At the r²SCAN+rVV10 level, SiAs2S5 (C2, No. 5) shows a total magnetic moment of 0.00 μB per formula unit. According to DFT (r2SCAN), rhombohedral perovskite caesium germanium iodide has a magnetic moment per formula unit of 0.00 μB. At the r²SCAN+U level, Tl2RhNp3O12 (P1, No. 1) shows a magnetic moment per formula unit of 0.00 μB. At the DFT (r2SCAN) level, La4Ni3Pt (Pmm2, No. 25) shows a net moment of 0.00 μB/formula unit. According to DFT-PBEsol, spinel CoNi2O4 (Fd-3m) (remark: doubtful) has a net magnetic moment of 1.00 μB/formula unit. At the DFT (r2SCAN) level, MnPd6In (Cmmm) (remark: another spin order may be lower) shows a M_tot per f.u. of 5.06 Bohr magnetons. According to DFT-PBEsol, Fe2RuPb (Fm-3m, No. 225) (remark: another spin order may be lower) has a total magnetic moment per formula unit of 5.91 μB. According to DFT (r2SCAN), U2Cu4P5 (I4/mmm, No. 139) (remark: another spin order may be lower) has a total magnetic moment of 4.0 μB/formula unit. At the PBEsol+U level, DyCuSn (P63mc, No. 186) (remark: other calculations of this phase find no net moment) shows a magnetic moment per formula unit of 4.70 μB. According to r²SCANh, SrCa7Zn8O16 (Cm, No. 8) has a magnetic moment of 0.00 μB per formula unit. According to DFT (r2SCAN), Mn3Ge5 (P-4n2, No. 118) has a magnetic moment per formula unit of 0.03 μB. According to r²SCAN+U, Li3Cu2Mg2Cr3O10 (C2/m, No. 12) has a magnetic moment of 0.00 μB per formula unit.